We ran r2SCAN+U on CeSiBO5 (space group P31) and found that its cell volume V (Z = 3) is 272.9 Å³.